Simulation summary

tetragonal Ba5Hg3O (001) in P4/nmm was studied in DFT-r2SCAN (remark: on the BaO side of (001), with the saddle 0.37 eV below the gas), where its r2SCAN E_act for surface dissociation of NH3 (gas-phase initial state) equals 0.00 eV.